Crystal & Symmetry & Theory & Remark & Result \\
\hline
Bi2SeTe2 & C2/m & rVV10 & - & conventional cell volume (10 atoms) 340.7 Å³ \\
Al2B2PSb2As & Cm & GGA-PBEsol & doubtful: it relaxed to a cell whose proportions differ from the given one's by over 8% & conventional cell volume 312.5 Å³; number of formula units Z 2; volume per atom 19.53 Å³ \\
tantalum platinum selenide (TaPtSe$_4$) & P2/m, No. 10 & PBE+D3(BJ) & - & conventional cell volume 130.4 Å³; number of formula units Z 1; volume per atom 21.73 Å³ \\
ordered Mg$_{0.5}$Hg$_{0.5}$Te & R3m, No. 160 & GGA-PBEsol & - & conventional cell volume (hexagonal axes, 12 atoms) 407.8 Å³ \\
lutetium orthoniobate & I4$_1$/amd, No. 141 & HSE & - & conventional cell volume 338.2 Å³; number of formula units Z 4 \\
Li-Ir-Ga compound Li$_4$IrGa$_2$ & R-3m, No. 166 & r²SCAN & - & conventional cell volume (hexagonal axes, 21 atoms) 307.0 Å³; volume per atom 14.62 Å³ \\
calcium niobium oxide (Ca$_3$Nb$_2$O$_8$) & C2/m, No. 12 & CHGNet 0.3.0 (machine-learned potential) & - & conventional cell volume 397.0 Å³; number of formula units Z 2 \\
dibarium silicate & Fddd, No. 70 & r2SCAN+D3(BJ)-ATM & - & conventional cell volume (56 atoms) 969.9 Å³ \\